DFT results

With PBEsol, we obtain for Hf₃C₂N (I4/mmm) a bulk elastic modulus of 269 GPa.